Computed values

Eu3Y4Rh4Te5 [R-3m, rhombohedral] was studied in GGA-PBE, where its unit cell volume (hexagonal axes, Z = 3) equals 1336 Å³.
Cu4AgSn [C2, monoclinic] was studied in HSE12s, where its unit cell volume (Z = 2) equals 177.3 Å³.
Ca7Sn3O2 [Cmmm, orthorhombic] was studied in r²SCAN, where its unit cell volume equals 563.8 Å³, its number of atoms in the cell equals 24 and its volume per atom equals 23.49 Å³.
LaIrP [I41md] was studied in r²SCAN, where its unit cell volume equals 247.6 Å³, its number of atoms in the cell equals 12 and its volume per atom equals 20.63 Å³.